Simulation summary

Task: estimate the r2SCAN+rVV10 result for bromophenylboronic acid (C6H6BBrO2) (space group P-1, triclinic).
Answer: C11 31.7 GPa, C12 6.9 GPa, C13 9.2 GPa, C22 39.0 GPa, C23 12.0 GPa and C33 14.0 GPa

Q: What does HSE06 give for ordered Ga0.8Al0.2Sb (space group R3m, rhombohedral)?
A: The calculated E_g^dir is 0.97 eV.
In experiments on Ga0.8Al0.2Sb (alloy, F-43m), the band gap is 0.94 eV (300 K, cast ingot, p-type 8.6e17 to 2.8e18 cm-3, optical).